Q: What does r2SCAN give for Ti4MoIr3 (I4/mmm)?
A: The resistivity at 300 K (a) is 28 μΩ cm and the resistivity at 300 K (c) is 50 μΩ cm.

Task: estimate the r2SCAN result for Ba₂CuAu (Pmc2₁).
Answer: resistivity at 300 K (a) 56 μΩ cm, resistivity at 300 K (b) 73 μΩ cm and resistivity at 300 K (c) 79 μΩ cm